Computed values

compound & symmetry & method & remark & result \\
\hline
ML HfS$_2$ supported on Tl(0001) & - & r2SCAN+rVV10 & - & ideal work of separation (unrelaxed) 0.553 J/m2; out-of-plane spacing between the 2D layer and the electrode 2.939 Å; WF of the contact 3.585 eV; vacuum level shift on adding the 2D layer 1.458 eV \\
Zn2ZrO4 & Imma & TASK & - & calculated minimum direct band gap 3.991 eV \\
IrRuTe$_6$ & P-1 & r2SCAN+rVV10 & - & d$_{NN}$(Ru–Te) 2.62 Å; d$_{NN}$(Ir–Te) 2.64 Å \\
HfZrO$_4$(101) (P-1) [baddeleyite (-101)] contacted by Zr(10-10) (P6$_3$/mmc) & - & r2SCAN+rVV10 with HSE06 band edges & this method failed a lab check: a barrier's change between two metals on one substrate & Φ$_{Bn}$ 0.80 eV; Φ$_{Bp}$ 4.57 eV \\